Calculated properties

We ran PET-OMat-S (machine-learned potential) on the Ti-Hf-Ta-In compound Ti6HfTa2In3 (Cmmm, orthorhombic) and found that its K0 is 106 GPa. We ran r²SCAN on the Ca-Pd-Pt compound Ca2Pd2Pt (Immm, orthorhombic) and found that its K0 is 88 GPa. We ran r²SCAN on lithium strontium bismuth antimonide (Li4Sr4Bi3Sb) (I4mm, tetragonal) and found that its K0 is 33 GPa. We ran r²SCAN on Cs3V13O28F12 (I-43m, cubic) and found that its K0 is 19 GPa.